DFT results

| Compound | Symmetry | Method | Remark | Result |
|---|---|---|---|---|
| ErPt2 | Fd-3m | r2SCAN | 4f moments left out | net magnetic moment per formula unit 0.00 μB |
| MnPdPtO6 (manganese palladium platinum oxide) | #162 | revPBE0 | not the ground state | magnetic moment 3.00 μB/formula unit |
| Ir-Ni compound IrNi7 | #225 | PBEsol | doubtful | net moment per formula unit 3.99 μB |
| Y-Fe-Co compound Y2FeCo3 | #194 | HISS | - | total magnetic moment 5.63 μB/formula unit |
| Na2PdCrF7 (sodium palladium chromium fluoride) | #74 | r2SCAN | another spin order may be lower | total magnetic moment per formula unit 2.46 μB |
| gadolinium oxynitrate (GdO(NO3)) | #39 | r²SCAN+rVV10 | - | total spin moment 0.00 μB per formula unit |
| Ta-Ga compound Ta6Ga5 | #194 | r2SCAN | - | total magnetic moment 0.00 μB/formula unit |
| MgAl2Te4 (magnesium aluminum telluride) | #111 | r²SCAN+rVV10 | - | total spin moment per formula unit 0.00 μB |